Calculated properties

According to HSE06 + spin-orbit coupling, Ga0.8125Al0.1875As/Ge, (110) orientation, at the in-plane lattice constant of Ge (remark: this method failed a lab check: barrier for electrons) has a conduction band discontinuity ΔE_c (positive if higher in Ge) of -0.099 eV. At the HSE06 + spin-orbit coupling level, InSb0.25P0.75/Ga0.875In0.125Sb, (001) orientation, at the in-plane lattice constant of GaSb shows a conduction band discontinuity ΔE_c (positive if higher in Ga0.875In0.125Sb) of 0.403 eV, a valence band discontinuity ΔE_v (positive if higher in InSb0.25P0.75) of -0.572 eV, a theoretical band gap E_g of InSb0.25P0.75 of 0.622 eV and a theoretical band gap E_g of Ga0.875In0.125Sb of 0.453 eV. According to a dielectric-dependent hybrid + spin-orbit coupling, La0.5Bi0.5Ga0.75In0.25O3/LaGaO3, (001) orientation, at the in-plane lattice constant of La0.5Bi0.5Ga0.75In0.25O3 (remark: this method failed a lab check: barrier for electrons) has a conduction band discontinuity ΔE_c (positive if higher in LaGaO3) of 0.917 eV. According to HSE06 + spin-orbit coupling, Ga0.3125Al0.6875N/Ga0.75Al0.25N, (0001) orientation, at the in-plane lattice constant of AlN has a conduction band discontinuity ΔE_c (positive if higher in Ga0.75Al0.25N) of -0.573 eV, a theoretical band gap E_g of Ga0.3125Al0.6875N of 4.797 eV and a theoretical band gap E_g of Ga0.75Al0.25N of 3.856 eV. At the a dielectric-dependent hybrid + spin-orbit coupling level, β-Ga1.25Al0.75O3/β-AlGaO3, (001) orientation, at the in-plane lattice constant of β-Ga2O3 shows a conduction band discontinuity ΔE_c (positive if higher in β-AlGaO3) of 0.261 eV, a theoretical band gap E_g of β-Ga1.25Al0.75O3 of 5.71 eV and a theoretical band gap E_g of β-AlGaO3 of 6.04 eV. At the HSE06 + spin-orbit coupling level, CdS0.625Te0.375/CdSe on CdSe(110) shows a conduction band discontinuity ΔE_c (positive if higher in CdSe) of -0.175 eV, a valence band discontinuity ΔE_v (positive if higher in CdS0.625Te0.375) of 0.281 eV, a theoretical band gap E_g of CdS0.625Te0.375 of 1.28 eV and a theoretical band gap E_g of CdSe of 1.39 eV. According to HSE06 + spin-orbit coupling, Cd0.625Zn0.375Se/Hg0.25Zn0.375Cd0.1875Mg0.1875Se, (001) orientation, at the in-plane lattice constant of InP has a conduction band discontinuity ΔE_c (positive if higher in Hg0.25Zn0.375Cd0.1875Mg0.1875Se) of -0.0987 eV, a valence band discontinuity ΔE_v (positive if higher in Cd0.625Zn0.375Se) of -0.0455 eV, a theoretical band gap E_g of Cd0.625Zn0.375Se of 1.62 eV and a theoretical band gap E_g of Hg0.25Zn0.375Cd0.1875Mg0.1875Se of 1.47 eV. At the HSE06 + spin-orbit coupling level, Ge0.78125Si0.21875/Ge0.5Si0.5, (001) orientation, at the in-plane lattice constant of Ge0.5Si0.5 shows a conduction band discontinuity ΔE_c (positive if higher in Ge0.5Si0.5) of -0.160 eV, a valence band discontinuity ΔE_v (positive if higher in Ge0.78125Si0.21875) of 0.297 eV, a theoretical band gap E_g of Ge0.78125Si0.21875 of 0.832 eV and a theoretical band gap E_g of Ge0.5Si0.5 of 0.968 eV. At the HSE06 + spin-orbit coupling level, AlAs/GaAs0.1875Sb0.8125 on In0.375Al0.625As(001) shows a conduction band discontinuity ΔE_c (positive if higher in GaAs0.1875Sb0.8125) of 0.195 eV, a valence band discontinuity ΔE_v (positive if higher in AlAs) of -1.26 eV, a theoretical band gap E_g of AlAs of 1.74 eV and a theoretical band gap E_g of GaAs0.1875Sb0.8125 of 0.673 eV. At the HSE06 + spin-orbit coupling level, InAs/In0.6875Al0.3125As0.75Sb0.25, (110) orientation, at the in-plane lattice constant of InAs shows a conduction band discontinuity ΔE_c (positive if higher in In0.6875Al0.3125As0.75Sb0.25) of 0.440 eV, a valence band discontinuity ΔE_v (positive if higher in InAs) of -0.114 eV, a theoretical band gap E_g of InAs of 0.300 eV and a theoretical band gap E_g of In0.6875Al0.3125As0.75Sb0.25 of 0.625 eV. At the a dielectric-dependent hybrid + spin-orbit coupling level, LaSc0.5Al0.5O3/Ag0.5K0.5TaO3, (001) orientation, at the in-plane lattice constant of SrTiO3 (remark: this method failed a lab check: barrier for electrons) shows a conduction band discontinuity ΔE_c (positive if higher in Ag0.5K0.5TaO3) of -2.577 eV. According to a dielectric-dependent hybrid + spin-orbit coupling, KNb0.75Ta0.25O3/Ba0.5Sr0.5Sn0.25Ti0.75O3, (001) orientation, at the in-plane lattice constant of Ba0.5Sr0.5Sn0.25Ti0.75O3 (remark: this method failed a lab check: barrier for electrons) has a conduction band discontinuity ΔE_c (positive if higher in Ba0.5Sr0.5Sn0.25Ti0.75O3) of 0.555 eV. At the HSE06 + spin-orbit coupling level, GaSb/Ga0.5Al0.5Sb, (001) orientation, at the in-plane lattice constant of InAs shows a conduction band discontinuity ΔE_c (positive if higher in Ga0.5Al0.5Sb) of 0.346 eV, a valence band discontinuity ΔE_v (positive if higher in GaSb) of 0.221 eV, a theoretical band gap E_g of GaSb of 0.610 eV and a theoretical band gap E_g of Ga0.5Al0.5Sb of 1.177 eV. According to HSE06 + spin-orbit coupling, Al0.5In0.5P/GaAs, (001) orientation, at the in-plane lattice constant of GaAs has a conduction band discontinuity ΔE_c (positive if higher in GaAs) of -0.136 eV, a valence band discontinuity ΔE_v (positive if higher in Al0.5In0.5P) of -0.759 eV, a theoretical band gap E_g of Al0.5In0.5P of 2.199 eV and a theoretical band gap E_g of GaAs of 1.304 eV. Measurements on the interface of GaAs with In0.5Al0.5P find a conduction band offset of 0.31 eV (In0.5Al0.5P's edge is the higher) and a valence band offset of 0.62 eV (GaAs's edge is the higher). At the HSE06 + spin-orbit coupling level, In0.1875Al0.1875Ga0.625P/GaP0.5As0.5, (001) orientation, at the in-plane lattice constant of GaP shows a conduction band discontinuity ΔE_c (positive if higher in GaP0.5As0.5) of 0.152 eV, a valence band discontinuity ΔE_v (positive if higher in In0.1875Al0.1875Ga0.625P) of -0.404 eV, a theoretical band gap E_g of In0.1875Al0.1875Ga0.625P of 2.068 eV and a theoretical band gap E_g of GaP0.5As0.5 of 1.816 eV. According to HSE06 + spin-orbit coupling, InP0.6875As0.3125/Al0.5In0.5As, (001) orientation, at the in-plane lattice constant of InP has a conduction band discontinuity ΔE_c (positive if higher in Al0.5In0.5As) of 0.377 eV, a valence band discontinuity ΔE_v (positive if higher in InP0.6875As0.3125) of 0.0317 eV, a theoretical band gap E_g of InP0.6875As0.3125 of 1.02 eV and a theoretical band gap E_g of Al0.5In0.5As of 1.43 eV. According to HSE06 + spin-orbit coupling, InP/In0.375Ga0.625As0.875P0.125, (001) orientation, at the in-plane lattice constant of InP has a conduction band discontinuity ΔE_c (positive if higher in In0.375Ga0.625As0.875P0.125) of -0.231 eV, a valence band discontinuity ΔE_v (positive if higher in InP) of -0.470 eV, a theoretical band gap E_g of InP of 1.384 eV and a theoretical band gap E_g of In0.375Ga0.625As0.875P0.125 of 0.683 eV. According to HSE06 + spin-orbit coupling, CdTe/Hg0.125Cd0.875Se0.0625Te0.9375, (110) orientation, at the in-plane lattice constant of CdTe has a conduction band discontinuity ΔE_c (positive if higher in Hg0.125Cd0.875Se0.0625Te0.9375) of -0.271 eV, a valence band discontinuity ΔE_v (positive if higher in CdTe) of -0.053 eV, a theoretical band gap E_g of CdTe of 1.266 eV and a theoretical band gap E_g of Hg0.125Cd0.875Se0.0625Te0.9375 of 0.943 eV. According to HSE06 + spin-orbit coupling, Al0.375In0.625P/AlAs, (001) orientation, at the in-plane lattice constant of GaAs has a conduction band discontinuity ΔE_c (positive if higher in AlAs) of -0.120 eV, a valence band discontinuity ΔE_v (positive if higher in Al0.375In0.625P) of -0.094 eV, a theoretical band gap E_g of Al0.375In0.625P of 2.185 eV and a theoretical band gap E_g of AlAs of 1.971 eV. At the HSE06 + spin-orbit coupling level, GaP0.125As0.875/In0.1875Ga0.8125As0.625P0.375, (001) orientation, at the in-plane lattice constant of GaAs shows a conduction band discontinuity ΔE_c (positive if higher in In0.1875Ga0.8125As0.625P0.375) of -0.041 eV, a valence band discontinuity ΔE_v (positive if higher in GaP0.125As0.875) of 0.101 eV, a theoretical band gap E_g of GaP0.125As0.875 of 1.401 eV and a theoretical band gap E_g of In0.1875Ga0.8125As0.625P0.375 of 1.461 eV. According to HSE06 + spin-orbit coupling, ZnTe/Hg0.625Zn0.0625Cd0.3125Se on GaSb(001) has a conduction band discontinuity ΔE_c (positive if higher in Hg0.625Zn0.0625Cd0.3125Se) of -2.004 eV, a valence band discontinuity ΔE_v (positive if higher in ZnTe) of 0.376 eV, a theoretical band gap E_g of ZnTe of 1.959 eV and a theoretical band gap E_g of Hg0.625Zn0.0625Cd0.3125Se of 0.331 eV. According to a dielectric-dependent hybrid + spin-orbit coupling, β-Al0.25In0.25Ga1.5O3/β-Ga1.75In0.25O3, (−201) orientation, at the in-plane lattice constant of β-Ga1.75In0.25O3 has a conduction band discontinuity ΔE_c (positive if higher in β-Ga1.75In0.25O3) of -0.145 eV, a theoretical band gap E_g of β-Al0.25In0.25Ga1.5O3 of 4.881 eV and a theoretical band gap E_g of β-Ga1.75In0.25O3 of 4.757 eV. According to a dielectric-dependent hybrid + spin-orbit coupling, Ca0.5Sr0.5ZrO3/SrSnO3, (001) orientation, at the in-plane lattice constant of Ca0.5Sr0.5ZrO3 (remark: this method failed a lab check: barrier for electrons) has a conduction band discontinuity ΔE_c (positive if higher in SrSnO3) of -1.883 eV. At the a dielectric-dependent hybrid + spin-orbit coupling level, YScO3/AgTaO3, (001) orientation, at the in-plane lattice constant of SrTiO3 (remark: this method failed a lab check: barrier for electrons) shows a conduction band discontinuity ΔE_c (positive if higher in AgTaO3) of -2.860 eV.